Simulation summary

Compound & Space group & Method & Remark & net magnetic moment per f.u. [Bohr magnetons] \\
\hline
Ti$_4$Nb$_2$In$_3$ & C2/m, No. 12 & r2SCAN & - & 0.00 \\
Nb$_2$B$_3$ & Cmcm, No. 63 & r2SCAN & - & 0.00 \\
RuSn & Pm-3m, No. 221 & r2SCAN & - & 0.00 \\
NdMn6GaGe5 & Amm2 & r2SCAN & 4f moments left out & 0.00 \\
Rh$_2$Cd$_5$ & Pbam, No. 55 & r2SCAN & - & 0.00 \\
La11Ag4Al9 & Cmmm & r2SCAN & - & 0.00 \\
TiGeMoS4 & P3 & r²SCAN+rVV10 & - & 0.00 \\
Ni$_2$RhS$_4$ & Imma, No. 74 & r2SCAN & - & 0.27 \\
BaAg$_2$SnS$_4$ & I222, No. 23 & HSE06 & - & 0.00 \\
BiInS$_3$ & Pnma, No. 62 & vdW-DF-cx & - & 0.00 \\
BaSr9Ca2 & P4/mmm & r2SCAN & - & 2.10 \\
GdTl$_3$ & Pm-3m, No. 221 & PBEsol & other calculations of this phase find no net moment & 7.26 \\
PdPtTeO$_6$ & P-31c, No. 163 & r2SCAN & - & 0.00 \\
LaY$_3$O$_6$ & R3, No. 146 & PBE & - & 0.00 \\
Y$_2$Mo$_3$O$_{12}$ (yttrium molybdate) & C2/c, No. 15 & HSE06 & - & 0.00 \\
Li$_2$NiGa & F-43m, No. 216 & r2SCAN & - & 0.00 \\
UCuSn & P6$_3$/mmc, No. 194 & AM05 & other calculations of this phase find no net moment & 2.41 \\
VSn$_3$S$_5$Se$_3$ & Pm, No. 6 & rVV10+SOC & another spin order may be lower & 0.55 \\
Sr$_2$SiTe$_2$Se$_2$ & P2$_1$/m, No. 11 & r²SCAN+rVV10 & - & 0.00 \\
Na$_7$Co$_2$O$_6$ & C2/c, No. 15 & r2SCAN & in its own antiferromagnetic order & 0.00 \\
CrCoB2 & I-4m2 & PBE & - & 0.00 \\
MnRh$_5$Cu$_2$ & I4/mmm, No. 139 & HSEsol & other calculations of this phase find no net moment & 3.25 \\
FeSbTe & P2$_1$/c, No. 14 & r2SCAN & - & 0.00 \\
NbFeNi$_4$ & F-43m, No. 216 & r2SCAN & - & 3.47 \\